Calculated properties

r2SCAN meta-GGA gives Ba3CdIrO6 (R-3c) a volume of the unit cell (hexagonal axes, Z = 6) of 1065 Å³.
HSE06 hybrid DFT predicts that hexagonal SiC (P63) has a unit cell volume (Z = 38) of 791.2 Å³.